DFT results

r2SCAN+SOC gives a substitutional Y impurity at the Sc site (YSc) (9-fold site) in orthorhombic N2Sc4Te3 (space group Pnma, #62) (substituted fraction x = 1/16) (remark: doubtful: it includes the strain energy of another functional's geometry) a substitution energy of -0.1 eV.
DFT-r2SCAN predicts that a substitutional Sb impurity at the S site (SbS) in orthorhombic InS (indium(II) sulfide) (space group Pnnm, #58) (substituted fraction x = 1/16) (remark: doubtful) has a substitution energy of 2.4 eV.